DFT results

r²SCAN+rVV10 predicts that Sr₂SiTe₂S₂ in P2₁/m has an electron effective mass m* of 0.39 mₑ.

r²SCAN predicts that Sr2ZnInO5 in Cmc21 has an electron effective mass m* of 3.70 mₑ.

MS-PBEl predicts that MgLu2SiO6 in I4/m has an electron effective mass m* of 0.74 mₑ.

r²SCAN+rVV10 gives C₆H₂₀N₂O₉Pt in P1̄ an electron effective mass m* of 38.00 mₑ.